[DFT (LDA)] InGaAlPAs₂ [Cm]: volume of the conventional unit cell = 276.4 Å³, number of atoms in the cell = 12
[DFT (PBEsol)] 3C-SiC [F-43m]: volume of the conventional unit cell = 83.14 Å³, number of formula units Z = 4
[r2SCAN+rVV10] Ag₃AuCl₈ [C2/m]: volume of the conventional unit cell = 581.8 Å³, number of formula units Z = 2
[DFT (r2SCAN)] Y₂Ru [I4/mcm]: volume of the conventional unit cell (12 atoms) = 293.0 Å³